{"formula": "VNi₄Ir", "sg": "Cmcm", "xc": "DFT (r2SCAN)", "energy above the convex hull [meV per atom]": 73, "energy of cohesion [eV per atom]": 5.22, "DOS(EF) [per eV per atom]": 0.72, "bare Sommerfeld coefficient [mJ/(mol K²)]": 10.20, "crystallographic density Dx [g/cm^3]": 11.55, "formation energy per atom including spin-orbit coupling [eV per atom]": -0.153}
{"formula": "Ni₃Al₂B₂", "sg": "Cmmm", "xc": "DFT (r2SCAN)", "energy above the convex hull [meV per atom]": 82, "energy of cohesion [eV per atom]": 5.17, "DOS(EF) [per eV per atom]": 0.26, "bare Sommerfeld coefficient [mJ/(mol K²)]": 4.34, "crystallographic density Dx [g/cm^3]": 6.04}
{"formula": "a-Ge–Te–Se (34 at.% Ge, 40 at.% Te and 26 at.% Se)", "xc": "r²SCAN+rVV10", "remark": "a learned potential made the glass", "phonon contribution to the entropy at 300 K [k_B per atom]": 5.29, "E_ZPE [meV per atom]": 23.6}
{"formula": "Ca₃NiPd₂Pt₆", "sg": "R-3m", "xc": "DFT (r2SCAN)", "energy above the convex hull [meV per atom]": 20, "energy of cohesion [eV per atom]": 5.19, "DOS(EF) [per eV per atom]": 0.52, "bare Sommerfeld coefficient [mJ/(mol K²)]": 14.8, "crystallographic density Dx [g/cm^3]": 12.11, "formation energy per atom including spin-orbit coupling [eV per atom]": -0.740}
{"formula": "HfSnO4", "sg": "P2/c", "xc": "DFT (r2SCAN)", "min. optical phonon freq. at Γ (imag. as negative) [cm^-1]": 111.3, "average linear thermal expansion coefficient at 300 K [ppm/K]": 1.946, "mean Gruneisen parameter ⟨γ⟩ (300 K)": 0.463, "heat capacity Cp at 300 K [J/(mol K)]": 112.80, "entropy at 298.15 K [J/(mol K)]": 114.48}
{"formula": "PdAu2Al2", "sg": "Cmc21", "xc": "DFT (r2SCAN)", "energy above the convex hull [meV per atom]": 51, "energy of cohesion [eV per atom]": 4.14, "DOS(EF) [per eV per atom]": 0.29, "bare Sommerfeld coefficient [mJ/(mol K²)]": 3.40, "crystallographic density Dx [g/cm^3]": 11.49, "formation energy per atom including spin-orbit coupling [eV per atom]": -0.532}
{"formula": "Ba₅Nd₈Mn₄O₂₁", "sg": "I4/m", "xc": "r²SCAN+U", "Cv(50 K) [J/(mol K)]": 198, "Cv(100 K) [J/(mol K)]": 433, "Cv(200 K) [J/(mol K)]": 707, "Cv(298 K) [J/(mol K)]": 817, "Cv(600 K) [J/(mol K)]": 912, "Cv(1000 K) [J/(mol K)]": 935}
{"formula": "HfZrVS₆", "sg": "R3", "xc": "PBEsol+DMFT", "Sommerfeld coefficient γ [mJ/(mol K²)]": 53.154}
{"formula": "Sc₂AlN₃", "sg": "P2/m", "xc": "PET-OMAD-S (machine-learned potential)", "min. optical phonon freq. at Γ (imag. as negative) [cm^-1]": 157.5, "average linear thermal expansion coefficient at 300 K [ppm/K]": 10.19, "mean Gruneisen parameter ⟨γ⟩ (300 K)": 2.177, "heat capacity Cp at 300 K [J/(mol K)]": 113.52, "entropy at 298.15 K [J/(mol K)]": 92.46}
{"formula": "Ba2Pt6SbP", "sg": "C2/m", "xc": "DFT (r2SCAN)", "energy above the convex hull [meV per atom]": 60, "energy of cohesion [eV per atom]": 5.19, "DOS(EF) [per eV per atom]": 0.37, "bare Sommerfeld coefficient [mJ/(mol K²)]": 8.6, "crystallographic density Dx [g/cm^3]": 11.95, "formation energy per atom including spin-orbit coupling [eV per atom]": -0.736}
{"formula": "W₃CoB₃", "sg": "Cmcm", "xc": "DFT (r2SCAN)", "energy above the convex hull [meV per atom]": 0.0, "energy of cohesion [eV per atom]": 7.17, "DOS(EF) [per eV per atom]": 0.38, "bare Sommerfeld coefficient [mJ/(mol K²)]": 6.30, "crystallographic density Dx [g/cm^3]": 14.94, "formation energy per atom including spin-orbit coupling [eV per atom]": -0.409}
{"formula": "Zr2Nb2C3", "sg": "R-3m", "case": "double counting: fixed, bands: pbesol, kelvin: 600", "xc": "PBEsol+DMFT at 600 K with a fixed double counting", "DMFT magnetic-ion character of the band-edge states (lesser of the two edge values, 0 if there is no gap or a broad band defines it) [%]": 0.00, "electronic heat capacity coefficient by DMFT [mJ/(mol K²)]": 4.55}
{"formula": "Bi-alloyed Ni₁₃In₉ (Bi site fraction 2/9 on the In sublattice)", "xc": "DFT (r2SCAN)", "(V_compound − V_elements)/V_elements [%]": -17.07, "heat of formation (ΔH_form) [eV/atom]": -0.0537, "ΔE vs. competing phases [eV/atom]": 0.0878}
{"formula": "PrCo₂In", "sg": "Pmma", "xc": "DFT (r2SCAN)", "energy above the convex hull [meV per atom]": 89, "DOS(EF) [per eV per atom]": 0.51, "bare Sommerfeld coefficient [mJ/(mol K²)]": 4.84, "crystallographic density Dx [g/cm^3]": 7.88, "total magnetic moment μ_tot excluding 4f electrons [μB per formula unit]": 3.7}
{"formula": "Fe₆GaAl", "sg": "Cmmm", "xc": "r²SCAN, harmonic", "r²SCAN-calculated S_vib at 298 K [J/(mol K)]": 209.6, "max. phonon frequency at q = 0 (r2SCAN, without NAC) [cm^-1]": 365, "r2SCAN most negative phonon frequency (0 if no imaginary modes) [cm^-1]": 0, "lowest optical phonon frequency ω_opt(Γ) in r2SCAN (< 0 if imaginary) [cm^-1]": 53, "mean vibrational frequency from the r²SCAN functional [cm^-1]": 221, "ZPVE (r²SCAN) [meV per atom]": 41.1}
{"formula": "YTeO₄F", "sg": "C2/m", "xc": "DFT (r2SCAN)", "phonon contribution to the entropy (T = 50 K) [J/(mol K)]": 17.5, "phonon contribution to the entropy (T = 100 K) [J/(mol K)]": 52.5, "phonon contribution to the entropy (T = 200 K) [J/(mol K)]": 118.3, "phonon contribution to the entropy (T = 298 K) [J/(mol K)]": 168.7, "phonon contribution to the entropy (T = 600 K) [J/(mol K)]": 274.4, "phonon contribution to the entropy (T = 1000 K) [J/(mol K)]": 359.1}